DFT results

BaAg<sub>5</sub> (No. 191)
functional: PBEsol
volume of the unit cell (6 atoms): 129.9 Å³

WTiO<sub>4</sub> (No. 113)
functional: PBE
volume of the unit cell: 133.2 Å³
number of atoms in the cell: 12
volume per atom: 11.10 Å³

NiCr<sub>3</sub>O<sub>6</sub> (No. 146)
functional: r2SCAN+rVV10
volume of the unit cell (hexagonal axes, Z = 3): 282.3 Å³

Cs<sub>3</sub>CuF<sub>6</sub> (No. 225)
functional: PBE
volume of the unit cell: 863.6 Å³
number of formula units Z: 4
volume per atom: 21.59 Å³

SnSi7 (Pmm2)
functional: PBEsol
volume of the unit cell: 172.3 Å³
number of formula units Z: 1

Sr<sub>3</sub>SbBr<sub>3</sub> (No. 11)
functional: r2SCAN
volume of the unit cell (14 atoms): 535.2 Å³

aluminium(II) oxide (No. 44)
functional: vdW-DF2
volume of the unit cell: 124.5 Å³
number of atoms in the cell: 8

Cs<sub>3</sub>AuI<sub>2</sub> (No. 139)
functional: PBEsol
volume of the unit cell (12 atoms): 634.4 Å³

LiSm3SiSe3S4 (P63)
functional: HSE06
volume of the unit cell (Z = 2): 527.8 Å³
volume per atom: 21.99 Å³

Pd3Sn2Se2 (R-3m)
functional: r2SCAN
volume of the unit cell (hexagonal axes, Z = 3): 428.4 Å³

KNaTa<sub>2</sub>O<sub>6</sub> (No. 146)
functional: r2SCAN
volume of the unit cell (hexagonal axes): 375.0 Å³
number of formula units Z: 3

Tl2ZnB2O5 (P-1)
functional: r2SCAN
volume of the unit cell (20 atoms): 308.0 Å³

aluminium orthovanadate (No. 216)
functional: PET-MAD-S 1.6 (machine-learned potential)
volume of the unit cell (24 atoms): 502.2 Å³

PbAl<sub>2</sub>ZrO<sub>6</sub> (No. 155)
functional: PBEsol
volume of the unit cell (hexagonal axes): 312.5 Å³
number of formula units Z: 3

lanthanum magnesium titanate (No. 14)
functional: r2SCAN
volume of the unit cell: 243.8 Å³
number of formula units Z: 2
volume per atom: 12.19 Å³

NaBa<sub>2</sub>Cu<sub>3</sub>S<sub>5</sub> (No. 12)
functional: AM05
volume of the unit cell (44 atoms): 910.8 Å³